With r2SCAN meta-GGA, we obtain for Mo2AlSi3 (space group #1) a mean Bader charge (Mo) of -0.26 e, a mean Bader charge (Al) of 1.80 e and a mean Bader charge (Si) of -0.43 e.
Calculations on holes in kesterite-type Cu2MgSnSe4 with HSE06 + SOC yield a Seebeck coefficient at 600 K (doping 1e+18 per cm³) of 642 μV/K, a Seebeck coefficient at 600 K (doping 1e+19 per cm³) of 445 μV/K, a Seebeck coefficient at 600 K (doping 1e+20 per cm³) of 259 μV/K and a Seebeck coefficient at 600 K (doping 1e+21 per cm³) of 118 μV/K.